First-principles data

crystal; symmetry; system; theory; result
LiLu(CO3)2; R-3; -; HSE06 hybrid DFT; "computed smallest valence-to-conduction band separation at the same k-point 7.10 eV; computed band gap in the presence of spin-orbit coupling 6.55 eV"
YTa7O19; P-6c2; -; HSE06 hybrid DFT; computed smallest valence-to-conduction band separation at the same k-point 4.83 eV
Rb2BiInTe4; I-42m; -; r2SCAN+rVV10; "computed smallest valence-to-conduction band separation at the same k-point 1.51 eV; computed band gap in the presence of spin-orbit coupling 0.43 eV"
La2MgO4; Pbam; no spin; r2SCAN+U; computed smallest valence-to-conduction band separation at the same k-point 3.01 eV
AcInPuO6; P-31c; -; r2SCAN meta-GGA; computed smallest valence-to-conduction band separation at the same k-point 0.90 eV
NH4NaLi2Lu3Be2F17; R3; -; HSE06 hybrid DFT; computed smallest valence-to-conduction band separation at the same k-point 8.89 eV
AgTa(PO4)2; C2/m; -; HSE06 hybrid DFT; "computed smallest valence-to-conduction band separation at the same k-point 3.91 eV; computed band gap in the presence of spin-orbit coupling 3.75 eV; computed minimum direct band gap with spin-orbit coupling 3.80 eV"
Si2O(BO3)2; Cm; -; HSE06 hybrid DFT; computed smallest valence-to-conduction band separation at the same k-point 7.71 eV